La2Zn7In in P-4m2; r2SCAN; average Bader volume of La 23.4 Å³; average Bader volume of Zn 18.7 Å³; average Bader volume of In 23.8 Å³
La2Pt in Cmc21; r2SCAN; average Bader volume of La 27.7 Å³; average Bader volume of Pt 35.1 Å³
LaZr3 in P4/mmm; r2SCAN; average Bader volume of La 29.1 Å³; average Bader volume of Zr 25.2 Å³
KSrSmBr6 in P-31c; r²SCAN+rVV10; average Bader volume of K 22.4 Å³; average Bader volume of Sr 19.6 Å³; average Bader volume of Sm 18.1 Å³; average Bader volume of Br 44.8 Å³
Y3Cu3Al8 in Immm; r2SCAN; average Bader volume of Y 16.2 Å³; average Bader volume of Cu 21.2 Å³; average Bader volume of Al 17.6 Å³
CaLaAl3O7 in Cmm2; r2SCAN; average Bader volume of Ca 12.5 Å³; average Bader volume of La 18.6 Å³; average Bader volume of Al 3.5 Å³; average Bader volume of O 16.4 Å³
KPrP4O12 in P21; r2SCAN; average Bader volume of K 20.1 Å³; average Bader volume of Pr 16.7 Å³; average Bader volume of P 2.9 Å³; average Bader volume of O 16.7 Å³
Sr4TiN4 in P-1; r2SCAN; average Bader volume of Sr 18.9 Å³; average Bader volume of Ti 9.2 Å³; average Bader volume of N 20.2 Å³
La11Co4In9 in P2/m; r2SCAN; average Bader volume of La 25.1 Å³; average Bader volume of Co 21.8 Å³; average Bader volume of In 33.0 Å³
BaF3 in Pmmn; r2SCAN; average Bader volume of Ba 23.2 Å³; average Bader volume of F 14.5 Å³
BaBe(AsO4)F in Cc; r2SCAN; average Bader volume of Ba 24.4 Å³; average Bader volume of Be 1.3 Å³; average Bader volume of As 7.4 Å³; average Bader volume of O 14.8 Å³; average Bader volume of F 14.4 Å³
La2Pt2Si in Immm; r2SCAN; average Bader volume of La 21.5 Å³; average Bader volume of Pt 23.8 Å³; average Bader volume of Si 20.7 Å³
ZnPdP2O7 in Imma; r2SCAN; average Bader volume of Zn 9.4 Å³; average Bader volume of Pd 15.2 Å³; average Bader volume of P 2.7 Å³; average Bader volume of O 13.0 Å³
Ba2MgReN4 in P21/m; r2SCAN; average Bader volume of Ba 24.3 Å³; average Bader volume of Mg 5.8 Å³; average Bader volume of Re 13.1 Å³; average Bader volume of N 17.2 Å³
W17O47 in P2/m; r²SCAN+U; average Bader volume of W 9.2 Å³; average Bader volume of O 14.1 Å³
C14H18ClCuN4S2 in P-1; r²SCAN+rVV10; average Bader volume of N 15.1 Å³; average Bader volume of H 5.6 Å³; average Bader volume of Cu 14.3 Å³; average Bader volume of C 10.2 Å³; average Bader volume of S 28.2 Å³; average Bader volume of Cl 31.6 Å³